Simulation summary

With LDA, we obtain for UCuP2 (I4/mmm) a net magnetic moment of 1.38 μB/formula unit.
With PBEsol, we obtain for V2TcRu (Fm-3m) a magnetic moment per formula unit of 0.00 μB.
Calculations on Ti2CrFe (Fm-3m) with r²SCAN (remark: the magnetic order is undecided) yield a total magnetic moment of 1.8 μB/formula unit.
Calculations on intermetallic MnNiCu₂ (I4̄m2, tetragonal) with HSE06 yield a total spin moment of 4.67 μB per formula unit.